Calculated properties

## Sc2S3 [Fddd], holes
HSE06+SOC results
thermopower S with 1e+18 carriers/cm³ at 600 K: 613 μV K⁻¹
thermopower S with 1e+19 carriers/cm³ at 600 K: 416 μV K⁻¹
thermopower S with 1e+20 carriers/cm³ at 600 K: 229 μV K⁻¹
thermopower S with 1e+21 carriers/cm³ at 600 K: 83 μV K⁻¹